DFT results

When MnFe2Co (P-6m2) is calculated with MACE-MPA-0 (machine-learned potential), the unit-cell volume (Z = 1) is 43.98 Å³.